Calculated properties

## HfAl2F8 in C2/m
TM results
remark: doubtful
conduction-band effective mass: 4.81 m_e

## Cr2NiPd8 in No. 12
r2SCAN results
ρλ figure of merit along the worst transport axis: 22.5 ×10⁻¹⁶ Ω m²

## CuGa2S4 in No. 111
r2SCAN results
bulk elastic modulus: 56 GPa

## La2Y2Ge2O in No. 139
r2SCAN results
formation energy: -1.60 eV atom⁻¹